tetragonal AuGa₄Pd₃Sr₂ (No. 115) by r2SCAN => G-modulus 19.7 GPa, elastic modulus 54.9 GPa, Poisson's coefficient ν 0.39, calculated density 7.93 g/cm^3, bulk modulus 84.8 GPa, universal anisotropic index 1.9
tetragonal BaGa₂GeMn (No. 123) by r2SCAN => EFG Vzz (Ba) 0.46 ×10²¹ V/m², quadrupole asymmetry parameter for barium 0.00, Ba quadrupolar coupling constant CQ (absolute value) 2.65 MHz, highest zero-field quadrupole resonance frequency of the Ba nuclei 1.32 MHz, EFG Vzz (Mn) 1.02 ×10²¹ V/m², quadrupole asymmetry parameter for manganese 0.00
orthorhombic As₂AuBa (No. 63) by r²SCAN+rVV10 => mean Bader effective charge QB of Ba 1.34 e, mean Bader effective charge QB of Au -0.48 e, mean Bader effective charge QB of As -0.43 e
monoclinic C₃Co₃Ti₄Zr₂ (No. 15) by r2SCAN => plasma frequency 1.46 eV, r.m.s. Fermi speed 1.37 ×10⁵ m/s, ρ0λ product 37.1 ×10⁻¹⁶ Ω m², lowest Drude plasma frequency 0.67 eV, max. plasma freq. 1.72 eV, resistivity–mean free path product along the best axis 27.6 ×10⁻¹⁶ Ω m²
hexagonal AuGaMn (No. 187) by r2SCAN => Fermi-level density of states 0.33 per eV per atom
orthorhombic Ca₃Cu₂Ga₃ (No. 63) by r2SCAN => EFG Vzz (Cu) 2.75 ×10²¹ V/m², quadrupole asymmetry parameter for copper 0.28, Cu quadrupolar coupling constant CQ (absolute value) 14.6 MHz, highest zero-field quadrupole resonance frequency of the Cu nuclei 7.40 MHz
SrBeF4 (P21/c) by r2SCAN => minimum Be–F interatomic distance 1.53 Å, minimum Sr–F interatomic distance 2.45 Å
monoclinic CdHgSe₂ (No. 8) by r²SCAN+D3(BJ)+SOC => mean atomic volume 28.6 Å3/atom
Ag2HgSiSeTe3 (Cm) by r²SCAN+D3(BJ) (remark: doubtful) => conduction-band effective mass 0.11 m_e
tetragonal Nb₅PSi₂ (No. 140) by r2SCAN => volume-normalised absorption cross-section of a small spherical particle in water over 400–700 nm 14 μm²/μm³, volume-normalised absorption cross-section of a small spherical particle in water over 700–1350 nm 5.5 μm²/μm³
Eu2Re2O7 (Ima2) by r2SCAN => net spin moment 0.00 μB per atom
hexagonal BCa₃O₃Sb (No. 194) by r2SCAN => m* of holes parallel to the (001) plane 1.4 m_e, hole effective mass along c 2.4 m_e
tetragonal Nb₂Ni (No. 140) by PBEsol => formation energy per atom -0.18 eV per atom
Zr6FeZn (I4/mmm) by r2SCAN => G-modulus 42.3 GPa, elastic modulus 111 GPa, Poisson's coefficient ν 0.32, calculated density 6.79 g/cm^3, bulk modulus 101 GPa, universal anisotropic index 0.53
hexagonal Co₃CuZr₂ (No. 194) by r2SCAN => plasma frequency 2.98 eV, r.m.s. Fermi speed 2.10 ×10⁵ m/s, ρ0λ product 13.6 ×10⁻¹⁶ Ω m², lowest Drude plasma frequency 2.35 eV, max. plasma freq. 3.26 eV, resistivity–mean free path product along the best axis 11.8 ×10⁻¹⁶ Ω m²
monoclinic O₄SeSr (No. 14), substitutional Sm impurity at the Sr site, Δμ from equilibrium with the host's decomposition products by r²SCAN with HSE06 band edges => E_f(q = +1, EF = E_VBM) -2.53 eV, E_f(q = 0, EF = E_VBM) 1.98 eV, E_f(q = -1, EF = E_VBM) 6.24 eV
triclinic BPt (No. 2) by r2SCAN => width of the hyperbolic region 0.21 eV, avg. Im ε_inter for λ from 800 to 2500 nm 3.6
amorphous Ge₃₄Te₂₀Se₄₆ (at.%) by r²SCAN+rVV10 (remark: a learned potential made the glass) => harmonic lattice specific heat CV at 500 K 0.283 J/(g K), harmonic lattice specific heat CV at 600 K 0.284 J/(g K)
CdBi2PbO6 (R3) by r2SCAN => mean atomic volume 15.3 Å3/atom
MgMnF4 (C2/c) by r²SCAN + SOC => magnetocrystalline anisotropy coefficient 0.14 MJ/m³, E_MCA 0.058 meV per magnetic atom
orthorhombic BrF₂Pu (No. 63) by r2SCAN => energy above hull (E_hull) 17 meV atom⁻¹, cohesive energy Ec 5.02 eV per atom, calculated density 7.83 g/cm^3, energy of formation including the spin-orbit interaction -3.410 eV per atom
Sn4AsTeSe2 (P2/m) by r²SCAN+rVV10 (remark: metallic, and in good metals electrons carry most of the heat) => ratio of bulk to shear moduli (K/G) 2.12, longitudinal sound velocity vL 3.81 km s⁻¹, transverse sound velocity 2.05 km s⁻¹, mean sound velocity vm 2.29 km s⁻¹, θ_Debye 227 K, minimum lattice thermal conductivity κ_min 0.49 W m-1 K-1
tetragonal Au₅In₂Mg (No. 139) by r2SCAN => EFG Vzz (Mg) 0.34 ×10²¹ V/m², quadrupole asymmetry parameter for magnesium 0.00, Mg quadrupolar coupling constant CQ (absolute value) 1.65 MHz, highest zero-field quadrupole resonance frequency of the Mg nuclei 0.496 MHz, EFG Vzz (In) -1.15 ×10²¹ V/m², quadrupole asymmetry parameter for indium 0.00
rhombohedral CsH₂PdRb (No. 160) by r²SCAN+rVV10 => hydrogen 1s occupation number per atom 1.4, DOS-weighted average of E − E_VBM over occupied H 1s states -2.44 eV